First-principles data

formula & symmetry & theory & remark & volume per atom [Å³/atom] \\
\hline
RuAlN$_{2}$ & P$\bar{4}$m2 & MACE-MPA-0 (machine-learned potential) & doubtful: it relaxed to a cell whose proportions differ from the given one's by over 8% & 11.2 \\
LuSI & Pmmn & r²SCAN+D4 & - & 32.9 \\